Formula, Space group, Theory, Result
Pd5BiAs, P4/mmm, DFT-r2SCAN, unit cell volume 119.4 Å³; number of formula units Z 1; volume per atom 17.05 Å³
NbMo2Si6, Fmmm, r²SCAN+rVV10, cell volume 493.6 Å³; number of formula units Z 4
Al2GaInN4, P-4m2, PET-MAD-S 1.6 (machine-learned potential), unit cell volume 94.52 Å³; number of formula units Z 1
niobium oxynitride (NbON), I41md, r²SCAN+rVV10, unit cell volume 156.8 Å³; number of atoms in the cell 12
Mg3S2Se, P3m1, DFT-PBE, conventional cell volume 292.0 Å³; number of atoms in the cell 12; volume per atom 24.34 Å³
KNa2AsS4, I-42m, r²SCAN+rVV10, conventional cell volume 405.4 Å³; number of atoms in the cell 16
AuPtLaAg, R3m, BEEF-vdW, unit cell volume (hexagonal axes) 278.2 Å³; number of atoms in the cell 12; volume per atom 23.18 Å³
K2HgPt(CN)6·2H2O, P21/c, r²SCAN+rVV10, unit cell volume 678.0 Å³; number of formula units Z 2